Simulation summary

Ti2SbTe in P-6m2 was studied in r2SCAN+rVV10, where its E_f equals -0.65 eV/atom.